Within linear response in r2SCAN, Ba₂Cd intermetallic (I4/mmm, no. 139) is found to have a λep (r2SCAN) of 0.39.

Within linear response in r2SCAN, ThPo (Pm3̄m, no. 221) is found to have a λep (r2SCAN) of 0.13.